{"formula": "O1 S4 Sr5", "sg": "I4, no. 79", "case": "hole carriers", "xc": "r2SCAN with spin–orbit coupling", "thermoelectric power at room temperature and a carrier density of 1e+18 cm⁻³ [μV K⁻¹]": 554, "thermoelectric power at room temperature and a carrier density of 1e+19 cm⁻³ [μV K⁻¹]": 360, "thermoelectric power at room temperature and a carrier density of 1e+20 cm⁻³ [μV K⁻¹]": 186, "thermoelectric power at room temperature and a carrier density of 1e+21 cm⁻³ [μV K⁻¹]": 79}